Simulation summary

formula, space group, functional, calculated band gap Eg [eV]
Co1 Rh4 Ta5, "P4/mmm, #123", HSE06, 0.00